DFT results

r²SCAN gives LaAlTeO₆ (space group P-31c, trigonal) (at T = 300 K) a median heat-carrier MFP of 25 nm, a median vg (heat carriers) of 2.9 km s⁻¹ and a median lifetime of heat-carrying phonons of 9.4 ps.
r²SCAN gives beryllium selenide (BeSe) (space group P4₂/mnm, tetragonal) (at T = 300 K) a median heat-carrier MFP of 91 nm, a median vg (heat carriers) of 2.8 km s⁻¹ and a median lifetime of heat-carrying phonons of 29 ps.
r²SCAN+rVV10 gives Sr2MgBi2 (space group Cmc21) (at 300 K) a median heat-carrier MFP of 27 nm, a median vg (heat carriers) of 1.5 km s⁻¹ and a median lifetime of heat-carrying phonons of 15 ps.
r²SCAN predicts that Gd₂OS₂ (space group P2₁/c, monoclinic) (at T = 300 K) has a median heat-carrier MFP of 44 nm, a median vg (heat carriers) of 2.3 km s⁻¹ and a median lifetime of heat-carrying phonons of 17 ps.